First-principles data

crystal, symmetry, case, functional, remark, result
Pt5Pb, Cmmm, -, DFT (PBEsol), -, density of states within about 0.2 eV of the Fermi level 0.946 states/eV per atom; shear modulus (Hill average) 43.17 GPa; Young's modulus (Hill average) 121.7 GPa; Poisson's ratio (Hill average) 0.410; longitudinal speed of sound in a polycrystal 3.741 km/s; transverse speed of sound in a polycrystal 1.463 km/s
Re3Ir, Pm-3m, +2% biaxial strain parallel to (001), r2SCAN meta-GGA, -, "density of states within about 0.2 eV of the Fermi level 0.719 states/eV per atom; mean Fermi velocity 5.614 10⁵ m/s; mean in-plane stress, positive in tension 10.34 GPa"
Sc4BAs2, I4/mmm, -, DFT (PBEsol), -, density of states within about 0.2 eV of the Fermi level 0.625 states/eV per atom
Ba2InBi5, I4mm, uniaxial strain ε = -1.2% along [110], HSE06 hybrid DFT, -, "density of states within about 0.2 eV of the Fermi level 0.556 states/eV per atom; energy relative to the unstrained cell 0.362 meV/atom; uniaxial stress, positive in tension -0.274 GPa"
Mo2FeB2, P4/mbm, -, r2SCAN meta-GGA, -, density of states within about 0.2 eV of the Fermi level 0.471 states/eV per atom; spin polarisation near the Fermi level 7.31 %; largest spin moment on one atom 2.227 μB
MoZnB4, Immm, -, DFT (PBEsol), -, "density of states within about 0.2 eV of the Fermi level 0.308 states/eV per atom; shear modulus (Hill average) 118.9 GPa; Young's modulus (Hill average) 307.9 GPa; Drude plasma energy (mean over directions) 4.155 eV; resistivity times mean free path, ρλ (mean over directions) 13.20 10⁻¹⁶ Ω m²; Poisson's ratio (Hill average) 0.295"
ZrAg4, -, "(001)-oriented film, roughly 14 Å in thickness, a {110} face of the cubic parent, outermost silver substituted with gold", DFT (PBEsol), -, density of states within about 0.2 eV of the Fermi level 0.455 states/eV per atom
ZrTiSn2Se2, P4mm, at a pressure of 2 GPa, N12, -, density of states within about 0.2 eV of the Fermi level 0.420 states/eV per atom
RhPtNi2Ge2, P4mm, -, DFT-LDA, -, density of states within about 0.2 eV of the Fermi level 0.434 states/eV per atom
Mn4CoPtNi4, P4/m, "+3% biaxial strain in the (001) plane, other dimensions held", r2SCAN meta-GGA, not the ground state, density of states within about 0.2 eV of the Fermi level 0.450 states/eV per atom; spin polarisation near the Fermi level -29.51 %; largest spin moment on one atom 3.743 μB
PrTiGe, P4/nmm, +1.6% biaxial strain parallel to (100), r2SCAN meta-GGA, doubtful, density of states within about 0.2 eV of the Fermi level 1.129 states/eV per atom; spin polarisation near the Fermi level 22.97 %
WMoRhPt, Pmmm, -, GAM, -, "density of states within about 0.2 eV of the Fermi level 0.776 states/eV per atom; mean Fermi velocity 3.691 10⁵ m/s; Drude plasma energy (mean over directions) 5.729 eV; resistivity times mean free path, ρλ (mean over directions) 8.592 10⁻¹⁶ Ω m²"